Computed values

LAK predicts that ordered Cd<sub>0.5</sub>Zn<sub>0.5</sub>Se [No. 160] has a volume of the unit cell (hexagonal axes) of 323.5 Å³ and a number of atoms in the cell of 12.
r2SCAN+rVV10 gives HfNi5 [F-43m] a unit cell volume (Z = 4) of 286.8 Å³ and a volume per atom of 11.95 Å³.
r2SCAN+D4 gives CuThNTe [No. 129] a unit cell volume (8 atoms) of 160.3 Å³.
r2SCAN gives Zr<sub>3</sub>TiC [No. 221] a unit cell volume (5 atoms) of 95.15 Å³.
HSE06 predicts that AgCdGaTe<sub>3</sub> [No. 8] has a volume of the conventional unit cell of 389.3 Å³ and a number of atoms in the cell of 12.
PBEsol gives ordered Ge<sub>0.75</sub>Si<sub>0.25</sub>O<sub>2</sub> [No. 148] a conventional cell volume (hexagonal axes, 36 atoms) of 302.5 Å³.
r2SCAN gives LaNiGa [P63/mmc] a conventional cell volume (6 atoms) of 127.9 Å³.
PBEsol gives KF<sub>2</sub> [No. 139] a unit-cell volume (6 atoms) of 98.45 Å³.
PET-OMat-S (machine-learned potential) predicts that Ga<sub>3</sub>AlN<sub>3</sub>Sb [No. 156] has a volume of the conventional unit cell (8 atoms) of 121.9 Å³.
r2SCAN gives YScHf [No. 63] a unit cell volume of 316.9 Å³, a number of formula units Z of 4 and a volume per atom of 26.41 Å³.
r2SCAN predicts that Pb2HgZn3Te6 [P3m1] has a unit cell volume of 418.5 Å³, a number of formula units Z of 1 and a volume per atom of 34.88 Å³.
PBEsol gives MgNb<sub>2</sub>Si<sub>2</sub> [No. 127] a cell volume (10 atoms) of 157.9 Å³.